Computed values

- ZnBe<sub>15</sub>O<sub>16</sub> (R3m): r²SCAN magnetic moment per formula unit 0.00 μB
- Sr<sub>16</sub>LaHf<sub>15</sub>O<sub>47</sub>F (P1): r2SCAN0 magnetic moment per formula unit 0.00 μB
- VCo (Pm-3m): DFT-LDA magnetic moment per formula unit 1.59 μB
- Pt<sub>19</sub>Ag<sub>6</sub>Au<sub>5</sub>B<sub>4</sub> (Pm): r²SCAN magnetic moment per formula unit 0.00 μB
- CaIr<sub>2</sub>Ge<sub>2</sub> (I4/mmm): r2SCAN+rVV10 magnetic moment per formula unit 0.00 μB
- YbMgSi (Pnma): r²SCAN magnetic moment per formula unit 0.00 μB
- AlOCl (Pca2<sub>1</sub>): HSE06+D3 magnetic moment per formula unit 0.00 μB
- MnCoZn2 (I4/mmm): GGA-PBEsol (remark: other calculations of this phase find no net moment) magnetic moment per formula unit 4.40 μB
- Ru<sub>2</sub>BeSi (Fm-3m): GGA-PBE magnetic moment per formula unit 0.00 μB
- Fe<sub>11</sub>O<sub>17</sub> (C2/c): r2SCAN+U magnetic moment per formula unit 0.00 μB
- Ca<sub>12</sub>Ga<sub>8</sub>Al<sub>3</sub>SbSi<sub>12</sub>N<sub>36</sub> (P1): r²SCAN magnetic moment per formula unit 0.00 μB
- YbPo (Fm-3m): r²SCAN magnetic moment per formula unit 0.00 μB
- RhCuAl<sub>2</sub> (Cmme): r2SCAN+rVV10 magnetic moment per formula unit 0.00 μB
- Er<sub>4</sub>BiSb<sub>3</sub> (Pm-3m): r²SCAN (remark: 4f moments left out) magnetic moment per formula unit 0.00 μB
- PbOsF<sub>6</sub> (R-3): GGA-PBEsol (remark: another spin order may be lower) magnetic moment per formula unit 2.0 μB
- C<sub>14</sub>H<sub>20</sub>MnN<sub>2</sub>O<sub>10</sub> (P-1): LDA+U magnetic moment per formula unit 5.00 μB